{"formula": "SrCaTl", "sg": "Pnma", "xc": "GGA-PBEsol", "E_f [eV atom⁻¹]": -0.4}
{"formula": "Ag3Au3Sn2", "sg": "C2/m, #12", "xc": "r²SCAN", "DOS at E_F [per eV per atom]": 0.29}
{"formula": "InP5", "sg": "Pmc21, #26", "case": "n-type conduction", "xc": "HSE06 with spin–orbit coupling", "Seebeck coefficient S at T = 600 K and doping concentration 1e+18 cm⁻³ [μV/K]": -571, "Seebeck coefficient S at T = 600 K and doping concentration 1e+19 cm⁻³ [μV/K]": -376, "Seebeck coefficient S at T = 600 K and doping concentration 1e+20 cm⁻³ [μV/K]": -198, "Seebeck coefficient S at T = 600 K and doping concentration 1e+21 cm⁻³ [μV/K]": -96}
{"formula": "SrLaAgSe2S", "sg": "Cmcm, #63", "case": "F incorporated on the Se sublattice (FSe)", "xc": "r2SCAN+rVV10 with HSE06 band edges", "remark": "further charges may be stable", "zero-phonon line for hole capture in charge state -1 [eV]": 1.92, "Franck–Condon relaxation energy on hole trapping by the -1 charge state [eV]": 0.63, "average phonon energy ⟨ħω⟩ for hole trapping at a defect of charge -1 [meV]": 20, "lower bound on the electron–phonon coupling strength (Huang–Rhys S) for hole capture at defect charge -1": 31.2, "classical activation energy for non-radiative capture of a hole by the defect with charge -1 [eV]": 0.67, "emission peak energy for radiative hole capture in charge state -1 [eV]": 1.29}
{"formula": "Cs2Zn3Zr2S8", "sg": "P-1, #2", "xc": "GGA-PBEsol", "remark": "doubtful", "effective mass of electrons [mₑ]": 1.26}
{"formula": "BiSc(BO3)2", "sg": "R-3", "case": "N on O's site", "xc": "HSE", "acceptor ionization energy (0/1-) [eV]": 1.56, "(0/1-) thermodynamic transition level below the conduction band edge [eV]": 3.57}
{"formula": "BaNiScS3", "sg": "P-1, #2", "xc": "r²SCAN", "energy above the convex hull [meV atom⁻¹]": 31, "atomisation energy per atom [eV atom⁻¹]": 5.09, "crystallographic density D_x [g/cm³]": 4.22}
{"formula": "Ti2Rh2Co3Ni", "sg": "Fmmm, #69", "case": "uniaxial strain ε = +2.4% along [001]", "xc": "HSE", "electronic density of states near the Fermi level (within about 0.2 eV) [states/eV per atom]": 0.328, "E_strained − E_unstrained [meV atom⁻¹]": 5.312, "stress along the uniaxial loading direction (positive for tension) [GPa]": 6.175}